First-principles data

compound  space group  system  functional  remark  formation energy with Fermi level in mid gap [eV]
monoclinic Au2Se4O11  C2/c  V_O center, site 8f at 0.13 0.05 0.75, in equilibrium with the phases into which the crystal would decompose  r2SCAN with HSE06 band edges  further charges may be stable  1.16